Simulation summary

β-manganese dioxide (100) (O-terminated, with Mn beneath) was studied in r2SCAN+U, where its calculated surface band gap equals 0.53 eV.